With r²SCAN, we obtain for MgHfZn₆ intermetallic in Amm2 a wavelength at the reflectance minimum of 720 nm and a reflectivity at the dip wavelength of 59 %.